Simulation summary

compound; space group; method; result
Y2Pa3C7; I4/mmm; r²SCAN; "unit cell volume 371.3 Å³; number of atoms in the cell 24"
Sc5Pt4Hg; P4/mmm; MACE-MPA-0 (machine-learned potential); "unit cell volume 186.9 Å³; number of atoms in the cell 10; volume per atom 18.69 Å³"
AlSiGeNbO8; I-4m2; GGA-PBEsol; "unit cell volume (24 atoms) 243.5 Å³; volume per atom 10.15 Å³"
HfTiSi2; Cmmm; PET-OMAD-S (machine-learned potential); "unit cell volume 126.0 Å³; number of formula units Z 2"